Sr2CaAu [P4mm] | DFT-HSE06 (remark: doubtful: it includes the strain energy of another functional's geometry) | heat of formation: -0.33 eV/atom
Mg2La3Ag [P4/mmm] | DFT-PBEsol | intrinsic resistivity at 300 K: 81.1 micro-ohm cm
NbRhGe [Pnma], electrons | HSE06+SOC | thermopower S with 1e+18 carriers/cm³ at 300 K: 15 μV/K | thermopower S with 1e+19 carriers/cm³ at 300 K: 15 μV/K | thermopower S with 1e+20 carriers/cm³ at 300 K: 13 μV/K | thermopower S with 1e+21 carriers/cm³ at 300 K: -15 μV/K
Ag2CdSiTe4 [I-42m], aluminum substituting for silicon, at the defect's most favorable μ limit | r2SCAN+rVV10 with HSE06 band edges | defect formation energy with E_F halfway between the VBM and CBM: 0.16 eV
indium gallium zinc oxide [P2/m], defect pair of nitrogen substituting for oxygen and tungsten substituting for indium, alloy with ordered site occupancy | DFT-r2SCAN | association energy ((N_O-W_In)^{+2} formed from N_O^{0} + W_In^{+2}, energy cost of separating the pair): 1.69 eV | association energy ((N_O-W_In)^{+1} formed from N_O^{-1} + W_In^{+2}, energy cost of separating the pair): 1.33 eV
zirconium monogermanide(1 0 0) slab [Pnma], outermost layer Ge, subsurface Zr | DFT-r2SCAN | workfunction: 4.75 eV
Bi2FeF8 [C2/m] | DFT-HSE06 | maximum absolute site-projected moment within Fe spheres: 3.52 μ_B
ordered Mg0.2Zn0.8Se [P3m1] | MPB, on r2SCAN with the gap of HSE06 | minimum pitch between two waveguides at 1310 nm: 1507 nm